{"formula": "CaGe–6H-SiC (000-1) interface", "xc": "r2SCAN with HSE06 band edges", "remark": "this method failed its lab check", "electron barrier height [eV]": 2.18, "hole barrier height [eV]": 0.73}
{"formula": "orthorhombic BaPdS2 (010) contacted by cubic Cu (111)", "xc": "r2SCAN+rVV10 with HSE06 band edges", "remark": "this method failed a lab check: a barrier's change between two metals on one substrate", "electron barrier height [eV]": 0.118, "hole barrier height [eV]": 1.08}
{"formula": "monoclinic LuNbO4 (010) contacted by hexagonal RhTe (10-11)", "xc": "r2SCAN+rVV10 with HSE06 band edges", "remark": "this method failed a lab check: a barrier's change between two metals on one substrate", "electron barrier height [eV]": 1.12, "hole barrier height [eV]": 4.09}
{"formula": "monoclinic Y2SiO5 (10-1) contacted by trigonal PtTe2 (0001)", "xc": "r2SCAN+rVV10 with HSE06 band edges", "remark": "this method failed a lab check: a barrier's change between two metals on one substrate", "electron barrier height [eV]": 3.18, "hole barrier height [eV]": 3.38}
{"formula": "tetragonal HfSiO4 (100) contacted by orthorhombic Nb2B3 (010)", "xc": "r2SCAN+rVV10 with HSE06 band edges", "remark": "this method failed a lab check: a barrier's change between two metals on one substrate", "electron barrier height [eV]": 1.99, "hole barrier height [eV]": 5.30}
{"formula": "Rh (111) deposited on LiF (001)", "xc": "r2SCAN+rVV10 with HSE06 band edges", "electron barrier height [eV]": 6.86}
{"formula": "HfIr3–GaN (0001) interface", "xc": "r2SCAN with HSE06 band edges", "remark": "this method failed its lab check", "electron barrier height [eV]": 1.01, "hole barrier height [eV]": 2.14}
{"formula": "trigonal ZrS2 (0001) contacted by hexagonal Ti2GaN (0001)", "xc": "r2SCAN+rVV10 with HSE06 band edges", "remark": "this method failed a lab check: a barrier's change between two metals on one substrate", "electron barrier height [eV]": 0.188, "hole barrier height [eV]": 1.48}
{"formula": "Pt2Ga3–GaP (110) interface", "xc": "r2SCAN with HSE06 band edges", "remark": "this method failed its lab check", "electron barrier height [eV]": 1.39, "hole barrier height [eV]": 0.85}
{"formula": "amorphous Zr0.7Ti0.3O2 on Ge", "xc": "r2SCAN with hybrid band edges", "remark": "a learned potential made the glass; this method failed its lab check", "conduction band discontinuity (insulator relative to the semiconductor) [eV]": 1.775, "valence band discontinuity (barrier for holes) [eV]": 2.583}
{"formula": "cubic La2Hf2O7 (110) contacted by tetragonal TiAl3 (112)", "xc": "r2SCAN+rVV10 with HSE06 band edges", "remark": "this method failed a lab check: a barrier's change between two metals on one substrate", "electron barrier height [eV]": 2.06, "hole barrier height [eV]": 3.85}
{"formula": "Fm-3m TaC(100) on Imm2 SrSi6N8(100)", "xc": "r2SCAN+rVV10 with HSE06 band edges", "remark": "this method failed a lab check: a barrier's change between two metals on one substrate", "electron barrier height [eV]": 1.99, "hole barrier height [eV]": 2.45}
{"formula": "Fe–ZnS (001) interface", "xc": "r2SCAN with HSE06 band edges", "remark": "this method failed a lab check: a barrier's change between two contacts on one III–V crystal; this method failed a lab check: a barrier's change between two nitrides or other such compounds on Si or Ge", "electron barrier height [eV]": 1.71, "hole barrier height [eV]": 1.65}
{"formula": "hexagonal CdSe (11-20) contacted by cubic Al (111)", "xc": "r2SCAN+rVV10 with HSE06 band edges", "remark": "this method failed a lab check: a barrier's change between two metals on one substrate", "electron barrier height [eV]": -0.10, "hole barrier height [eV]": 1.56, "lab value": "Al on CdSe: Schottky barrier for electrons = 0.98 eV (evaporated film, capacitance measurements)"}
{"formula": "rhombohedral MoS2 (0001) contacted by cubic NiSi2 (111)", "xc": "r2SCAN+rVV10 with HSE06 band edges", "remark": "this method failed a lab check: a barrier's change between two metals on one substrate", "electron barrier height [eV]": 0.42, "hole barrier height [eV]": 0.99}
{"formula": "cubic Gd2Ti2O7 (110) contacted by cubic YPd3 (110)", "xc": "r2SCAN+rVV10 with HSE06 band edges", "remark": "this method failed a lab check: a barrier's change between two metals on one substrate; 4f levels left out", "electron barrier height [eV]": 0.84, "hole barrier height [eV]": 3.65}
{"formula": "tetragonal AgGaTe2 (110) contacted by cubic Mo3Ga (110)", "xc": "r2SCAN+rVV10 with HSE06 band edges", "remark": "this method failed a lab check: a barrier's change between two metals on one substrate", "electron barrier height [eV]": 0.35, "hole barrier height [eV]": 0.71}
{"formula": "orthorhombic AlGaN2 (010) [wurtzite (10-10)] contacted by orthorhombic NiB (111)", "xc": "r2SCAN+rVV10 with HSE06 band edges", "remark": "this method failed a lab check: a barrier's change between two metals on one substrate", "electron barrier height [eV]": 2.17, "hole barrier height [eV]": 2.22}
{"formula": "ZrN on Ge(001)", "xc": "r2SCAN with HSE06 band edges", "remark": "this method failed a lab check: a barrier's change between two nitrides or other such compounds on Si or Ge", "electron barrier height [eV]": 0.698, "hole barrier height [eV]": -0.0449}
{"formula": "P6/mmm HfB2(11-20) on I-42d SiO2(001), fit 3", "xc": "r2SCAN+rVV10 with HSE06 band edges", "remark": "this method failed a lab check: a barrier's change between two metals on one substrate", "electron barrier height [eV]": 2.93, "hole barrier height [eV]": 4.90}
{"formula": "orthorhombic Bi2MoO6 (100) contacted by cubic La (100)", "xc": "r2SCAN+rVV10 with HSE06 band edges", "remark": "this method failed a lab check: a barrier's change between two metals on one substrate", "electron barrier height [eV]": -0.01, "hole barrier height [eV]": 3.05}
{"formula": "Zr2Si–Ge (001) interface", "xc": "r2SCAN with HSE06 band edges", "electron barrier height [eV]": 0.497, "hole barrier height [eV]": 0.156}
{"formula": "TiSi(101)/Si(001) contact with Se dopant atoms on interfacial Si sites", "case": "1.69 × 10¹⁴ atoms per square centimeter", "xc": "r2SCAN meta-GGA", "remark": "a nearly equal site gives another shift; an idealized interface; this method failed its lab check", "n-type Schottky barrier ΦBn [eV]": 0.43, "hole barrier height [eV]": 0.35}
{"formula": "trigonal CaMg2N2 (0001) contacted by hexagonal Ru (0001)", "xc": "r2SCAN+rVV10 with HSE06 band edges", "remark": "this method failed a lab check: a barrier's change between two metals on one substrate", "electron barrier height [eV]": 2.58, "hole barrier height [eV]": 0.73}